Computed values

Q: What does r²SCAN give for beta-Ca2SiO4 [P21/c]?
A: The cell volume V is 343.0 Å³ and the number of atoms in the cell is 28.

Task: estimate the GGA-PBEsol result for L21 GaRu2Ti.
Answer: unit cell volume 219.4 Å³ and number of formula units Z 4